formula  symmetry  case  method  remark  result
rhombohedral Li₃Ce₃USe₈  R3̄m  -  r2SCAN+rVV10  -  nearest neighbours (U–Se) 2.85 Å; nearest neighbours (Li–Se) 2.87 Å; nearest neighbours (Ce–Se) 2.96 Å
monoclinic Al(SO₄)F  C2/c  holes  r2SCAN + SOC  -  Seebeck coefficient at 900 K (doping 1e+18 per cm³) 826 μV/K; Seebeck coefficient at 900 K (doping 1e+19 per cm³) 627 μV/K; Seebeck coefficient at 900 K (doping 1e+20 per cm³) 429 μV/K; Seebeck coefficient at 900 K (doping 1e+21 per cm³) 234 μV/K
ordered Hf₀.₅Zr₀.₅O₂  Pc  -  DFT-PBEsol  -  volume 11.5 Å³ per atom
tetragonal Ir₂RhAl₃  P4/mmm  neutral Rh vacancy (V_Rh), supercell size: 24 atoms, reference: pure elements  DFT-HSE06  doubtful: it includes the strain energy of another functional's geometry  formation energy 2.67 eV
Fe4Co3MnB4  Amm2  -  rSCAN  -  magnetic moment 1.36 μB per atom
Ir(110)/1L-PtS₂  -  -  r2SCAN+rVV10 with HSE06 band edges  this method failed a lab check: a barrier's change between two contacts, against spectra  electron barrier 1.252 eV; hole barrier 1.398 eV
rhombohedral calcium selenite  R3̄  -  DFT-r2SCAN  -  density 3.43 g/cm³; energy above competing phases 15 meV/atom; cohesive energy 4.65 eV/atom
trigonal Tl₃Cd₂VF₉  P3̄m1  -  r2SCAN+U  -  electron effective mass 0.54 electron masses